Computed values

Calculations on monoclinic La3Si2O8F [C2/c] with r2SCAN+SOC yield a band gap Eg including spin-orbit coupling (r2SCAN) of 5.26 eV.
With r2SCAN+SOC, we obtain for Cs5Nb2S4Br9 [Immm] a band gap Eg including spin-orbit coupling (r2SCAN) of 1.98 eV.
Calculations on triclinic C7H8Br2 [P-1] with r2SCAN+SOC yield a band gap Eg including spin-orbit coupling (r2SCAN) of 1.94 eV.
With r2SCAN+SOC, we obtain for RhSbO4 [P21/c] a band gap Eg including spin-orbit coupling (r2SCAN) of 0.91 eV.